Computed values

Q: What does r²SCAN+U give for orthorhombic K3Fe2O4 (space group Fdd2)?
A: The isochoric heat capacity (50 K) is 43.2 J/(mol K), the isochoric heat capacity (100 K) is 106.2 J/(mol K), the isochoric heat capacity (200 K) is 167.4 J/(mol K), the isochoric heat capacity (298 K) is 192.6 J/(mol K), the isochoric heat capacity (600 K) is 215.1 J/(mol K) and the isochoric heat capacity (1000 K) is 221.4 J/(mol K).

Task: estimate the r²SCAN result for hexagonal Mn3Sn (space group P63/mmc).
Answer: isochoric heat capacity (50 K) 28.8 J/(mol K), isochoric heat capacity (100 K) 67.2 J/(mol K), isochoric heat capacity (200 K) 89.6 J/(mol K), isochoric heat capacity (298 K) 95.2 J/(mol K), isochoric heat capacity (600 K) 98.4 J/(mol K) and isochoric heat capacity (1000 K) 99.2 J/(mol K)